Simulation summary

rock-salt PrN [Fm-3m], holes | r2SCAN + spin-orbit coupling (remark: The undoped crystal's own electrons and holes change the coefficient by 10 μV/K or more up to 10¹⁹ per cm³ at 300 K, up to 10²⁰ at 600 K and up to 10²⁰ at 900 K, and the second set's often at heavier doping and lower temperature too. Those values, of which some even have their sign reversed, hang on the gap, and on giving electrons and holes the same relaxation time. r2SCAN usually makes a gap too narrow. In the DFT code and without spin-orbit coupling, HSE06 gives these bands a gap of 0.54 eV) | Seebeck coefficient at 300 K (doping 1e+18 per cm³): -47 μV/K | Seebeck coefficient at 300 K (doping 1e+19 per cm³): 169 μV/K | Seebeck coefficient at 300 K (doping 1e+20 per cm³): 161 μV/K | Seebeck coefficient at 300 K (doping 1e+21 per cm³): 70 μV/K
tetragonal CsSn2Cl5 [I4/mcm, no. 140], electrons | HSE06 + spin-orbit coupling | highest power factor over relaxation time (with a coefficient of at least 100 microvolt per K, 300 K): 7.7 ×10¹⁰ W/(m K² s)
BaNd2PtO5 [P4/mbm], at 300 K | DFT (r2SCAN) | median free path (heat carriers): 12 nm | median speed (heat carriers): 2.3 km/s | median lifetime (heat carriers): 5.3 ps
trigonal RbNiCrCl6 [P312, no. 149] | r2SCAN+U+rVV10 | electron density of states mass: 12 m_e | effective density of conduction states at 300 K: 1.1e+21 per cm³ | distance to the next conduction band of its spin: 0.00 eV | distance to the conduction bottom of the other spin: 1.20 eV | hole mass: 13 m_e | hole density of states mass: 12 m_e
SrIn2S4 [Fddd], N on S's site, site 32h at 0.01 0.0 0.16 | hybrid DFT (HSE06) | transition level above valence band (+2/0): 0.55 eV | transition level below conduction band (+2/0): 2.67 eV | transition level above valence band (0/-1): 1.22 eV | transition level below conduction band (0/-1): 2.00 eV
cubic Ag2Ru2O7 [Fd-3m, no. 227] | DFT (r2SCAN) | plasma frequency: 1.78 eV | rms Fermi velocity: 2.22 ×10⁵ m/s | resistivity times mean free path: 37.0 ×10⁻¹⁶ Ω m² | spin polarisation of current: -7 %
PbMn(PO4)2 [C2/m] | r2SCAN+U | shear modulus: 53.4 GPa | Young's modulus: 132 GPa | Poisson ratio: 0.24 | density: 5.03 g/cm³ | hydrostatic bulk modulus: 74.1 GPa | universal anisotropy index: 0.78
orthorhombic MnPt3O6 [Cmmm, no. 65] | r2SCAN+U | distance to the next valence band of its spin: 0.46 eV
Re4Mn9Co [P63/mmc] | DFT-PBE | net magnetic moment: 1.8 μB/atom
orthorhombic KLi2As [Pmmn, no. 59] | DFT (r2SCAN) | mean Bader charge (K): 0.74 e | mean Bader charge (Li): 0.85 e | mean Bader charge (As): -2.44 e
wurtzite gallium(III) nitride [P63mc, no. 186], pair made of substitutional Sc on the Ga site and substitutional B on the Ga site | DFT (r2SCAN) | binding energy (positive if they attract) (B_Ga(+1) + Sc_Ga(0) → B_Ga–Sc_Ga(+1)): 0.47 eV | binding energy (positive if they attract) (B_Ga(0) + Sc_Ga(0) → B_Ga–Sc_Ga(0)): 0.14 eV
orthorhombic CaPdPt2O6 [Cmmm, no. 65] | DFT (r2SCAN) | percent change of axes for 1 percent of volume (a): 0.30 | percent change of axes for 1 percent of volume (b): 0.30 | percent change of axes for 1 percent of volume (c): 0.39